Task: estimate the rev-vdW-DF2 result for HfZrSe4 (P2/m) (on the lattice of ZrTiSe4).
Answer: density of states within about 0.2 eV of the Fermi level 0.108 states/eV per atom

Q: What does r2SCAN give for the (11-20) surface of Ag4Cu3Al (R3m) (5.6 Å film) (remark: doubtful: the k-mesh, or the interpolation on it, may be too coarse)?
A: The density of states within about 0.2 eV of the Fermi level is 0.287 states/eV per atom.

Q: What does HSE06 give for PbS3Se2Zn4 (Imm2) (remark: doubtful)?
A: The mean electron effective mass is 0.79 m_e.

Q: What does r2SCAN give for Mg2NbPd3 (P4/mmm)?
A: The permittivity at 633 nm (ε1) is -11 and the permittivity at 633 nm (ε2) is 16.